1. LiBO₂ (R32, rhombohedral): DFT-r2SCAN magnetic moment 0.00 μB per formula unit
2. Cs₃SbS₄ (Pnma, orthorhombic): DFT-r2SCAN magnetic moment 0.00 μB per formula unit
3. LuSc(BO3)2 (P21/c): DFT-r2SCAN magnetic moment 0.00 μB per formula unit
4. CoCuSe₄ (P2₁/c, monoclinic): DFT-r2SCAN magnetic moment 0.4 μB per formula unit